Within DFT-r2SCAN, CuNiCr₄Se₈ in F4̄3m, No. 216 is found to have a log moment slope with log volume of 0.66 and a hydrostatic bulk modulus of 78.9 GPa. Within DFT-r2SCAN, Sr₅In₂Ge in I4/mcm, No. 140 is found to have a log moment slope with log volume of -0.31 and a hydrostatic bulk modulus of 25.6 GPa. Within DFT-r2SCAN, Fe₅NiPt₄ in Pmmm, No. 47 is found to have a log moment slope with log volume of 0.38 and a hydrostatic bulk modulus of 213 GPa. NbCo3Ga2 in P4/mmm was studied in DFT-r2SCAN, where its log moment slope with log volume equals 3.19 and its hydrostatic bulk modulus equals 156 GPa. Within r2SCAN+rVV10, Sr₆In₂NF in Fm3̄m, No. 225 is found to have a log moment slope with log volume of 0.53 and a hydrostatic bulk modulus of 36.0 GPa. Within DFT-r2SCAN, Co₅Al₆ in Immm, No. 71 is found to have a log moment slope with log volume of 12.7 and a hydrostatic bulk modulus of 150 GPa. Y3FeCo6Ni2 in R-3m was studied in DFT-r2SCAN, where its log moment slope with log volume equals 0.93. CsTi₅Te₈ in C2/m, No. 12 was studied in r2SCAN+rVV10, where its log moment slope with log volume equals 1.11 and its hydrostatic bulk modulus equals 41.8 GPa. Mn3FeB4 in Pm was studied in DFT-r2SCAN, where its log moment slope with log volume equals 1.61 and its hydrostatic bulk modulus equals 228 GPa. YMnPt6 in P4/mmm was studied in DFT-r2SCAN, where its log moment slope with log volume equals 0.48 and its hydrostatic bulk modulus equals 202 GPa. La₂GdO₃ in P3̄m1, No. 164 was studied in DFT-r2SCAN, where its log moment slope with log volume equals 0.02 and its hydrostatic bulk modulus equals 135 GPa. Within DFT-r2SCAN, Cr2Rh9Cu in P4/mmm is found to have a log moment slope with log volume of 1.60 and a hydrostatic bulk modulus of 239 GPa. Within DFT-r2SCAN, Ti4ZnAlO2 in P-6m2 is found to have a log moment slope with log volume of 0.17 and a hydrostatic bulk modulus of 160 GPa. Within DFT-r2SCAN, HfNb₃Fe₈ in P3m1, No. 156 is found to have a log moment slope with log volume of 1.23 and a hydrostatic bulk modulus of 166 GPa. Ti5VRh6 in Immm was studied in DFT-r2SCAN, where its log moment slope with log volume equals 2.46 and its hydrostatic bulk modulus equals 204 GPa. TaFeB₂ in Pnma, No. 62 was studied in DFT-r2SCAN, where its log moment slope with log volume equals 1.67 and its hydrostatic bulk modulus equals 272 GPa. YCoPdSi₂ in I4̄m2, No. 119 was studied in DFT-r2SCAN, where its log moment slope with log volume equals 1.45 and its hydrostatic bulk modulus equals 136 GPa. Ti₅NiGa₄ in P4/mmm, No. 123 was studied in DFT-r2SCAN, where its log moment slope with log volume equals 3.39 and its hydrostatic bulk modulus equals 130 GPa. YNb₂Fe₉ in R3̄m, No. 166 was studied in DFT-r2SCAN, where its log moment slope with log volume equals 1.06 and its hydrostatic bulk modulus equals 150 GPa. HfNi₁₂Zn₂Ga in P4/mmm, No. 123 was studied in DFT-r2SCAN, where its log moment slope with log volume equals 1.04 and its hydrostatic bulk modulus equals 196 GPa. V₆WFe in Amm2, No. 38 was studied in DFT-r2SCAN, where its log moment slope with log volume equals 6.90. Within DFT-r2SCAN, TiAu4 in I4/m is found to have a log moment slope with log volume of 4.88 and a hydrostatic bulk modulus of 157 GPa. YHfCo₂ in P4/mmm, No. 123 was studied in DFT-r2SCAN, where its log moment slope with log volume equals 1.52 and its hydrostatic bulk modulus equals 111 GPa. ScMnGa₅ in P4/mmm, No. 123 was studied in DFT-r2SCAN, where its log moment slope with log volume equals 1.16 and its hydrostatic bulk modulus equals 80.5 GPa.